Calculations on Sc4BSeS2 (space group I-4m2) with DFT (r2SCAN) yield a C_abs/V of a small sphere in water (400–700 nm) of 20 μm²/μm³ and a C_abs/V of a small sphere in water (700–1350 nm) of 9.5 μm²/μm³.

Calculations on BaSrPbSi3O9 (space group P-1) (temperature: 300) with hybrid DFT (HSE06) yield a HSE06 lattice thermal conductivity along the most conductive direction at 300 K of 2.41 W m⁻¹ K⁻¹, an isotopically pure mean κL at 300 K (HSE06, BTE) of 1.65 W m⁻¹ K⁻¹, a relative weight of the four-phonon channel in the scattering of phonons that carry heat, from HSE06-based Boltzmann transport at 300 K of 9.1 %, a Λ50 at 300 K (phonon BTE, HSE06) of 27.8 nm, a BTE-calculated a-axis lattice thermal conductivity κL at T = 300 K at the HSE06 level of 1.78 W m⁻¹ K⁻¹ and a HSE06 phonon thermal conductivity in the b direction at 300 K from Boltzmann transport theory of 1.16 W m⁻¹ K⁻¹.

Calculations on R-3c NaNO3(0001) on Pnnm OsSb2(110) with r2SCAN+rVV10 yield a work of interfacial separation of 0.27 J m-2, a shortest distance across the interface of 2.55 Å and an interface dipole Δ of 0.01 eV.

Calculations on monoclinic YPt₂Sn (space group P2₁/m, no. 11) with DFT (r2SCAN) yield a mean atoms-in-molecules (AIM) basin volume for Y of 14.7 Å3, a mean atoms-in-molecules (AIM) basin volume for Pt of 23.9 Å3 and a mean atoms-in-molecules (AIM) basin volume for Sn of 18.5 Å3.

With DFT (r2SCAN), we obtain for Pd13Al2 (space group P-1) a Pd 4d PDOS at EF (states/eV/Pd atom) of 1.12 and an Al 3p PDOS at EF (states/eV/Al atom) of 0.15.

Calculations on triclinic Cs₁₃Nb₂In₆As₁₀ (space group P1̄, no. 2) with r2SCAN+rVV10 yield an average electron effective mass of 5.90 m₀.

Calculations on monoclinic KFeSe₂ (space group C2/c, no. 15) (at a temperature of 300 K) with r2SCAN+rVV10 yield a frequency at 50% cumulative lattice thermal conductivity for 100 nm grains of 48 cm⁻¹ and a frequency at 90% cumulative lattice thermal conductivity for 100 nm grains of 255 cm⁻¹.

With r2SCAN + SOC, we obtain for mobile holes (h⁺) in monoclinic Ba₂Si₃O₈ (space group P2₁, no. 4) (remark: The holes are so heavy that they may hop rather than move in bands, which the calculation assumes) a Seebeck coefficient at 300 K and a carrier concentration of 1e+18 cm⁻³ of 713 uV/K, a Seebeck coefficient at 300 K and a carrier concentration of 1e+19 cm⁻³ of 515 uV/K, a Seebeck coefficient at 300 K and a carrier concentration of 1e+20 cm⁻³ of 317 uV/K and a Seebeck coefficient at 300 K and a carrier concentration of 1e+21 cm⁻³ of 125 uV/K.

Calculations on tetragonal HoMn₄Al₈ (space group I4/mmm, no. 139) with DFT (r2SCAN) (remark: With all its spins parallel, the crystal lies 25 meV per spin above this order in r2SCAN, which is far less than in the model. So its spins don't follow the model, and none of these values can be relied on) yield a molecular-field ordering temperature without the contribution of the 4f moments of 1050 K, a Curie–Weiss temperature excluding 4f moments of -868 K, a magnon bandwidth of 332 meV and a max. magnon speed of 110 km/s.

Calculations on F incorporated on the O sublattice (F_{O}) in monoclinic Sr₂Hf₃O₈ (space group C2/m, no. 12) (8j site at (0.1, 0.22, 0.89)) with r2SCAN with HSE06 band edges (remark: further charges may be stable) yield a luminescence band width at 300 K for capture of a hole by the defect with charge 0 of 0.71 eV.

With PET-MAD-S 1.6 (machine-learned potential), we obtain for Ti3NiS6 (space group R-3) (+1.6% biaxial strain in the (0001) plane) a strain energy per atom of 4.681 meV per atom and a ⟨σ∥⟩ (tension positive) of 2.696 GPa.

Calculations on rhombohedral CsLi₂BiBr₆ (space group R3̄, no. 148) (+1% (101̄0) biaxial strain) with DFT (PBEsol) yield a mean atomic volume of 36.3 A^3/atom.

With WC, we obtain for orthorhombic Ti₃NbPd₈ (space group Immm, no. 71) (remark: doubtful: it includes the strain energy of another functional's geometry) an energy relative to the composition-weighted average of NbPd₂ and TiPd₂ in their I4/mmm forms of -7.112 meV per atom.

With r2SCANh, we obtain for tetragonal Li₄MgMnN₄ (space group I4̄2m, no. 121) a highest magnetic moment on any atom of 1.05 Bohr magnetons, a magnetization of 0.12 T and a lowest energy among non-FM spin configurations, referenced to FM of 3 meV per magnetic atom.

Calculations on tetragonal Y₂Pt₄CuAl₃ (space group P4̄m2, no. 115) with DFT (r2SCAN) yield a DOS(EF) (with SOC) of 0.41 per eV per atom and a cohesion energy calculated with SO coupling of 5.41 eV/atom.

Calculations on cubic ZrTaCr₄ (space group F4̄3m, no. 216) with DFT (r2SCAN) yield a Zr 4d PDOS at EF (states/eV/Zr atom) of 0.25, a Ta 5d PDOS at EF (states/eV/Ta atom) of 0.28 and a Cr 3d PDOS at EF (states/eV/Cr atom) of 0.58.